Calculated properties

According to r2SCAN, CoYGe (100) (Pnma) (top layer Ge, then Co) has an outward shift δz of outer Ge atoms with respect to mid-slab of -0.01 Å.